Task: estimate the MACE-MPA-0 (machine-learned potential) result for AgCu [P21/m] (+1.5% uniaxial strain along [001], other dimensions held).
Answer: energy relative to the unstrained cell 1.493 meV/atom and uniaxial stress, positive in tension 2.049 GPa

Q: What does EAM (force field) give for MgAu5Ag2 [I4/mmm] (+0.75% (100) biaxial strain)?
A: The energy relative to the unstrained cell is 0.411 meV/atom and the mean in-plane stress, positive in tension is 0.483 GPa.

Task: estimate the DFT (PBEsol) result for m-zirconium oxide (+4.5% [100]/[010] shear strain).
Answer: energy relative to the unstrained cell 9.639 meV/atom and shear stress 5.862 GPa

Q: What does r2SCAN meta-GGA give for double perovskite barium zinc tungstate (+3.6% (110) biaxial strain)?
A: The energy relative to the unstrained cell is 26.60 meV/atom and the mean in-plane stress, positive in tension is 8.327 GPa.